According to r²SCAN, a (001)-oriented surface of monoclinic Ta<sub>2</sub>O<sub>5</sub> (C2, monoclinic) (O-terminated, with Ta beneath) has a γ<sub>surf</sub> of 0.76 J/m².
At the r2SCAN+SOC level, tetragonal CuAlGeSe<sub>4</sub> (I-4, tetragonal) (remark: The undoped crystal's own electrons and holes change the coefficient by 10 μV/K or more up to 10¹⁸ per cm³ at 900 K, and the second set's often at heavier doping and lower temperature too. Those values hang on the gap, and on giving electrons and holes the same relaxation time. r2SCAN usually makes a gap too narrow. HSE06 gives these bands a gap of 1.95 eV) shows a thermoelectric power of the undoped crystal at 600 K of -535 uV/K and a thermoelectric power of the undoped crystal at 900 K of -360 uV/K.
At the PBEsol level, cubic PbZn<sub>3</sub>S<sub>4</sub> (P-43m, cubic) (remark: doubtful: the cell is unstable against strain in DFT) shows a C11 of 79.12 GPa, a C12 of 55.68 GPa and a C44 of -2.14 GPa.
According to r²SCAN, tetragonal AgAuSn<sub>4</sub> (I-4m2, tetragonal) has a (ρλ)_max (worst transport axis) of 10.6 ×10⁻¹⁶ Ω m².
According to r2SCAN with HSE06 band edges, a Sr dopant on an Ag site in monoclinic Ag<sub>2</sub>Ga<sub>2</sub>TeS<sub>3</sub> (C2, monoclinic) has a (+1/0) thermodynamic transition level above the valence band edge of 1.89 eV and a (+1/0) thermodynamic transition level below the conduction band edge of 0.02 eV.
According to r²SCAN, tetragonal CaIrSn (P4/nmm, tetragonal) (-1.5% (001) biaxial strain) has an ε<sub>⊥</sub> (normal to the (001) plane) of 1.072 %.
At the r²SCAN level, tetragonal Hf<sub>2</sub>Pt<sub>9</sub>Cu (P4/mmm, tetragonal) shows an electronic density of states N(E<sub>F</sub>) with SO coupling of 0.67 per eV per atom and a cohesive energy with SOC of 5.98 eV per atom.
According to r2SCAN+U shifted to the HSE06 gap, triclinic BaV<sub>3</sub>O<sub>8</sub> (P-1, triclinic) has a n(0) of 2.15, an electronic contribution to the dielectric constant of 4.60, a refractive index n (λ = 589 nm) of 2.23, a zero-frequency electronic birefringence Δn(0) of 0.101, a birefringence (λ = 589 nm) of 0.117 and an Abbe value of 17.
According to r2SCAN+rVV10, orthorhombic RaAsF (Cmcm, orthorhombic) has an average Bader charge of Ra of 1.57 e, an average Bader charge of As of -0.70 e and an average Bader charge of F of -0.88 e.
At the PET-OMat-S (machine-learned potential) level, orthorhombic SrNi<sub>2</sub>Ge (Pmmn, orthorhombic) shows a K<sub>0</sub> of 60 GPa.
According to EAM (force field), tetragonal Pd<sub>5</sub>Au (P4/mmm, tetragonal) (remark: without LO-TO splitting) has a highest optical phonon frequency at Γ of 204 1/cm.
At the r²SCAN level, SrCu3P2 (C2/m) shows a mean ε2 over 800–2500 nm (interband only, no Drude term) of 14.
According to r2SCAN+rVV10 with HSE06 band edges, a native As interstitial in orthorhombic Ba<sub>2</sub>MgAs<sub>2</sub> (Cmc2<sub>1</sub>, orthorhombic) (optimal growth conditions for forming the defect) has a ΔE<sub>f</sub>(q = +2) with the Fermi energy at the VBM of 1.32 eV, a ΔE<sub>f</sub>(q = +1) with the Fermi energy at the VBM of 0.92 eV, a ΔE<sub>f</sub>(q = 0) with the Fermi energy at the VBM of 1.61 eV, a ΔE<sub>f</sub>(q = -1) with the Fermi energy at the VBM of 2.41 eV and a ΔE<sub>f</sub>(q = -2) with the Fermi energy at the VBM of 4.47 eV.
According to r²SCAN, SrAg2Au (R3m) has an Ag 4d orbital occupancy per atom of 9.9, a normalized first moment of the occupied Ag 4d projected density of states about E<sub>F</sub> of -4.77 eV, an Au 5d orbital occupancy per atom of 9.8 and a normalized first moment of the occupied Au 5d projected density of states about E<sub>F</sub> of -4.38 eV.
According to HSE06, trigonal Ba<sub>3</sub>YFe<sub>2</sub>O<sub>9</sub> (P3m1, trigonal) has a calculated E<sub>gap</sub> of 1.33 eV.
At the PBEsol level, monoclinic Ga<sub>5</sub>P<sub>4</sub>Sb (Cm, monoclinic) (lattice parameters set to Ga<sub>5</sub>As<sub>4</sub>Sb values) shows a minimum optical phonon frequency ω<sub>min</sub> at the Γ point (imaginary modes negative) of 61.64 1/cm.
At the r2SCAN+rVV10 with HSE06 band edges level, a Br dopant on a S site in rhombohedral InS (R3m, rhombohedral) (on the 3a site, fractional coordinates 0, 0, 0.29) shows a (+1/0) thermodynamic transition level above the valence band edge of 1.62 eV and a (+1/0) thermodynamic transition level below the conduction band edge of 0.03 eV.
According to B1WC, orthorhombic GaAlSe<sub>3</sub> (Cmc2<sub>1</sub>, orthorhombic) (+2.4% (010) biaxial strain) has a calculated E<sub>gap</sub> of 2.26 eV.
According to r²SCAN, orthorhombic AgAlO<sub>2</sub> (Pna2<sub>1</sub>, orthorhombic) (temperature: 300 K) has a lattice thermal conductivity (k<sub>L</sub>) of 1.7 W/(m·K), a lattice thermal conductivity κ<sub>l</sub> in the absence of isotopic disorder of 1.7 W/(m·K), a lattice thermal conductivity κ<sub>L</sub> for 100 nm grains of 1.5 W/(m·K), a lattice component of thermal diffusivity of 0.71 mm²/s, a volumetric heat capacity at constant volume of 2.43 MJ/(m³ K) and a heat-capacity-weighted phonon–phonon linewidth in per cent of frequency of 4.8.
According to r²SCAN, tetragonal BaCaRh<sub>2</sub>N<sub>2</sub> (P-4m2, tetragonal) has a principal component of the electric field gradient at the barium site of -14.6 ×10²¹ V/m², an asymmetry parameter η of the Ba EFG tensor of 0.00, a Ba quadrupolar coupling magnitude of 83.1 MHz, a highest Ba NQR frequency of 41.5 MHz, a principal component of the electric field gradient at the calcium site of -0.31 ×10²¹ V/m² and an asymmetry parameter η of the Ca EFG tensor of 0.00.
According to r2SCAN+rVV10, tetragonal La<sub>2</sub>Zr<sub>2</sub>O<sub>5</sub>Te<sub>2</sub> (I4/mmm, tetragonal) has a K/μ of 1.56, a speed of sound (longitudinal) of 4.46 km/s, a shear wave velocity of 2.62 km/s, a mean sound speed of 2.91 km/s, a Debye temperature T<sub>D</sub> of 316 K and a κ<sub>min</sub> of 0.72 W/(m·K).
According to r²SCAN, orthorhombic CsMoO<sub>2</sub>(PO<sub>4</sub>) (Fddd, orthorhombic) has a K/μ of 1.89, a speed of sound (longitudinal) of 4.54 km/s, a shear wave velocity of 2.53 km/s, a mean sound speed of 2.82 km/s, a Debye temperature T<sub>D</sub> of 334 K and a κ<sub>min</sub> of 0.85 W/(m·K).
According to r2SCAN+U, trigonal BaAg<sub>2</sub>MnV<sub>2</sub>O<sub>8</sub> (P-3, trigonal) has a net magnetic moment μ of 0.36 Bohr magnetons per atom.
At the r2SCAN with HSE06 band edges level, a native S interstitial in tetragonal Zn<sub>4</sub>BeS<sub>5</sub> (I-4m2, tetragonal) shows a (−1/−2) thermodynamic transition level above the valence band edge of 3.26 eV and a (−1/−2) thermodynamic transition level below the conduction band edge of 0.50 eV.